At the r²SCAN level, monoclinic C2H4N6O2 (C2/c, No. 15) shows a band gap E_g neglecting spin-orbit coupling (r2SCAN) of 2.02 eV.
According to HSE06, Pb5SnTe6 (C2/m) (+2.25% biaxial strain in the (100) plane) has a calculated minimum vertical band gap of 0.826 eV.
According to r²SCAN, monoclinic Al3C3Cr4Sc2 (C2/c, No. 15) has an average atomic basin volume of scandium from Bader analysis of 10.4 Å³, an average atomic basin volume of chromium from Bader analysis of 11.3 Å³, an average atomic basin volume of aluminum from Bader analysis of 17.7 Å³ and an average atomic basin volume of carbon from Bader analysis of 11.4 Å³.
According to r²SCAN, Mg3Ni2Al (Fd-3m) has an unscreened Drude ħω_p of 4.43 eV, a lowest bulk plasmon energy of 13.78 eV, a −ε_1/ε_2 at 633 nm of 0.37, an opaque-surface solar absorptance α_sol of 35 %, a luminous transmittance of a 10 nm thick film of 19 % and an interband ε_2 averaged over 800–2500 nm of 29.
At the BEEF-vdW level, rhombohedral F6MgPd (R-3, No. 148) shows a calculated largest energy gap near the Fermi level of 2.012 eV and a calculated energy gap between occupied and unoccupied states of 2.012 eV.
According to r2SCAN+SOC, BiAsSe3 (R3m) (remark: The undoped crystal's own electrons and holes change the coefficient by 10 μV/K or more up to 10¹⁹ per cm³ at 600 K and up to 10²⁰ at 900 K, and the second set's often at heavier doping and lower temperature too. Those values, of which some even have their sign reversed, hang on the gap, and on giving electrons and holes the same relaxation time. r2SCAN usually makes a gap too narrow. HSE06 gives these bands a gap of 0.46 eV) has an intrinsic Seebeck coefficient along the a axis at 600 K of -92 μV K⁻¹, an intrinsic Seebeck coefficient along the a axis at 900 K of -83 μV K⁻¹, an intrinsic c-axis thermopower at 600 K of 166 μV K⁻¹ and an intrinsic c-axis thermopower at 900 K of 170 μV K⁻¹.
According to OFR2, rhombohedral Al6Ba2CuPd (R-3m, No. 166) (remark: doubtful: it includes the strain energy of another functional's geometry) has a formation energy of -0.38 eV per atom.
At the r2SCAN+rVV10 level, amorphous Ge33Sb19Te48 (remark: a learned potential made the glass) shows a density of 5.689 g cm⁻³, a tensile modulus of 28.514 GPa, a mean coordination number of 2.933, an average nearest-neighbor bond length of 2.769 angstrom and an energy of formation ΔE_f of 0.058 eV per atom.
According to r2SCAN shifted to the HSE06 gap, monoclinic Ba2N3Pa (C2/m, No. 12) has a calculated E_onset − E_g of 0.51 eV, an E_onset (direct absorption, α = 10/μm) of 2.64 eV, a direct contribution to the absorption coefficient at 589 nm of 8.3 per μm and a photovoltaic efficiency limit of a 0.5 μm film from direct optical transitions of 19.5 %.
At the r2SCAN+rVV10 level, SbOF (Pnma) shows a hull distance of 57 meV per atom, a cohesive energy of 4.06 eV per atom, a density of 6.03 g cm⁻³ and a SOC-corrected formation energy of -1.873 eV per atom.
At the r2SCAN with HSE06 band edges level, an In-on-Cd substitution in tetragonal CdCsH5Rb2 (I4/mcm, No. 140) (assuming phase equilibrium with the bulk decomposition products) shows a defect formation energy at the valence band maximum (q = +1) of -1.21 eV, a defect formation energy at the valence band maximum (q = 0) of 1.54 eV and a defect formation energy at the valence band maximum (q = -1) of 4.36 eV.
According to r2SCAN+rVV10, Sr4CaS5 (I4/mmm) has a hull distance of 15 meV per atom, a cohesive energy of 5.01 eV per atom and a density of 3.46 g cm⁻³.